{"formula": "ordered Ge0.4375Si0.5625", "sg": "Pm", "case": "phosphorus substitutional on germanium (PGe), 1b site (0.38, 0.5, 1.0), under growth conditions most favorable to the defect", "xc": "r2SCAN with HSE06 band edges", "remark": "further charges may be stable", "formation energy ΔEf with the Fermi level at the center of the bandgap [eV]": 0.52}
{"formula": "LiAlGe", "sg": "F-43m", "case": "interstitial hydrogen atom (H_i), Δμ at the growth limit of lowest defect ΔHf", "xc": "r2SCAN with HSE06 band edges", "formation energy ΔEf with the Fermi level at the center of the bandgap [eV]": 1.98}
{"formula": "MgCoBO4", "sg": "Pnma", "case": "fluorine substitutional on oxygen (FO), Wyckoff 8d, x = 0.15, y = 0.54, z = 0.28, optimal growth conditions for forming this defect", "xc": "r2SCAN with HSE06 band edges", "formation energy ΔEf with the Fermi level at the center of the bandgap [eV]": 0.94}
{"formula": "Ta9VO25", "sg": "I-4", "case": "tantalum-site vacancy (v_Ta), 8g site at (0.12, 0.68, 1.0), under growth conditions most favorable to the defect", "xc": "r2SCAN with HSE06 band edges", "remark": "further charges may be stable", "formation energy ΔEf with the Fermi level at the center of the bandgap [eV]": 5.87}
{"formula": "type-II clathrate Ge", "case": "monovacancy (VGe), 8a site, fractional coordinates 0.12, 0.12, 0.12, growth limit where the defect forms most readily", "xc": "r2SCAN with HSE06 band edges", "remark": "In silicon so small a cell misses the pairing of the vacancy's bonds, so +1 comes out stable, which it isn't, and in r2SCAN the levels were 0.4 eV off", "formation energy ΔEf with the Fermi level at the center of the bandgap [eV]": 3.30}
{"formula": "W2MoSe2S4", "sg": "P-6m2", "case": "molybdenum-site vacancy (VMo), Δμ at the growth limit of lowest defect ΔHf", "xc": "r2SCAN+rVV10 with HSE06 band edges", "formation energy ΔEf with the Fermi level at the center of the bandgap [eV]": 3.48}
{"formula": "Tm4O4(BO3)Cl", "sg": "P21/c", "case": "Eu on Tm's site, site 4e at 0.32 0.61 0.78, in the growth that favours it most", "xc": "r2SCAN with HSE06 band edges", "formation energy ΔEf with the Fermi level at the center of the bandgap [eV]": 0.13}
{"formula": "AgCu2AsS4", "sg": "I-42m", "case": "magnesium substitutional on copper (MgCu), Δμ at the growth limit of lowest defect ΔHf", "xc": "r2SCAN with HSE06 band edges", "formation energy ΔEf with the Fermi level at the center of the bandgap [eV]": 0.75}
{"formula": "Lu2Ge2O7", "sg": "P-1", "case": "lutetium antisite on the germanium site (LuGe), most favourable growth environment for this defect, position 2i, (x, y, z) = (0.23, 0.94, 0.35)", "xc": "r2SCAN with HSE06 band edges", "formation energy ΔEf with the Fermi level at the center of the bandgap [eV]": 2.51}
{"formula": "cubic CdS", "sg": "F-43m", "case": "sulfur self-interstitial (S_i), Δμ at the growth limit of lowest defect ΔHf", "xc": "r2SCAN with HSE06 band edges", "formation energy ΔEf with the Fermi level at the center of the bandgap [eV]": 1.61}
{"formula": "RbBe2P3O10", "sg": "C2/c", "case": "interstitial Be, in the growth that favours it most", "xc": "r2SCAN with HSE06 band edges", "formation energy ΔEf with the Fermi level at the center of the bandgap [eV]": 3.78}
{"formula": "pyrochlore La2Hf2O7", "sg": "Fd-3m", "case": "interstitial hydrogen atom (H_i), Δμ at the growth limit of lowest defect ΔHf", "xc": "r2SCAN with HSE06 band edges", "formation energy ΔEf with the Fermi level at the center of the bandgap [eV]": 1.10}
{"formula": "Ba3Si4P6", "sg": "P21/m", "case": "phosphorus-site vacancy (VP), Wyckoff 4f, x = 0.29, y = 0.0, z = 0.18, most favourable chemical potentials for this defect", "xc": "r2SCAN with HSE06 band edges", "formation energy ΔEf with the Fermi level at the center of the bandgap [eV]": 1.17}
{"formula": "γ-Ca3(PO4)2", "case": "oxygen self-interstitial (O_i), Δμ at the growth limit of lowest defect ΔHf", "xc": "r2SCAN with HSE06 band edges", "remark": "further charges may be stable", "formation energy ΔEf with the Fermi level at the center of the bandgap [eV]": 2.14}
{"formula": "RbMgAsI6", "sg": "P312", "case": "interstitial I, in equilibrium with the phases into which the crystal would decompose", "xc": "r2SCAN+rVV10 with HSE06 band edges", "formation energy ΔEf with the Fermi level at the center of the bandgap [eV]": 0.88}
{"formula": "wurtzite-stannite Cu2ZnGeS4", "case": "interstitial hydrogen atom (H_i), Δμ at the growth limit of lowest defect ΔHf", "xc": "r2SCAN with HSE06 band edges", "formation energy ΔEf with the Fermi level at the center of the bandgap [eV]": 1.91}
{"formula": "Cu3Ga3Te4Se2", "sg": "C2", "case": "gallium-site vacancy (VGa), 4c site at fractional coordinates (0.21, 0.99, 0.47), growth optimized for forming this defect", "xc": "r2SCAN+rVV10 with HSE06 band edges", "remark": "further charges may be stable", "formation energy ΔEf with the Fermi level at the center of the bandgap [eV]": 1.07}
{"formula": "Al2TeSe2", "sg": "I41md", "case": "Se on Te's site, in the growth that favours it most", "xc": "r2SCAN+rVV10 with HSE06 band edges", "formation energy ΔEf with the Fermi level at the center of the bandgap [eV]": 0.17}
{"formula": "DyAl3Cl12", "sg": "P3112", "case": "interstitial hydrogen atom (H_i), Δμ at the growth limit of lowest defect ΔHf", "xc": "r2SCAN+rVV10 with HSE06 band edges", "formation energy ΔEf with the Fermi level at the center of the bandgap [eV]": 2.15}
{"formula": "ordered ZnSe0.5S0.5", "sg": "P3m1", "case": "fluorine substitutional on sulfur (FS), Δμ at the growth limit of lowest defect ΔHf", "xc": "r2SCAN with HSE06 band edges", "formation energy ΔEf with the Fermi level at the center of the bandgap [eV]": 1.14}
{"formula": "Zn4(P2S6)3", "sg": "C2/m", "case": "P vacancy, site 4i at 0.02 0 0.85, in the growth that favours it most", "xc": "r2SCAN+rVV10 with HSE06 band edges", "formation energy ΔEf with the Fermi level at the center of the bandgap [eV]": 2.01}
{"formula": "ZnInPS", "sg": "R3m", "case": "P on S's site, in the growth that favours it most", "xc": "r2SCAN with HSE06 band edges", "formation energy ΔEf with the Fermi level at the center of the bandgap [eV]": -0.08}
{"formula": "Cu2MgSiTeSe3", "sg": "Cm", "case": "aluminum substitutional on magnesium (AlMg), Δμ at the growth limit of lowest defect ΔHf", "xc": "r2SCAN with HSE06 band edges", "formation energy ΔEf with the Fermi level at the center of the bandgap [eV]": 0.85}
{"formula": "Na3SiSe4", "sg": "P21/c", "case": "antimony substitutional on selenium (SbSe), lattice site 4e (0.48, 0.15, 0.22), growth environment where the defect forms most readily", "xc": "r2SCAN+rVV10 with HSE06 band edges", "formation energy ΔEf with the Fermi level at the center of the bandgap [eV]": 2.14}